compound	space group	method	result
Li2MgIn2 intermetallic	P4/mbm	r2SCAN meta-GGA	unit-cell volume 209.1 Å³; number of formula units Z 2; volume per atom 20.91 Å³
MgHgGePbP4	I-4	PBE0	unit-cell volume (Z = 2) 386.7 Å³
RuNiAg	Fmm2	DFT (PBE)	unit-cell volume (Z = 4) 174.2 Å³; volume per atom 14.51 Å³
B2 CsCl	-	DFT (PBE)	unit-cell volume (Z = 1) 74.42 Å³; volume per atom 37.21 Å³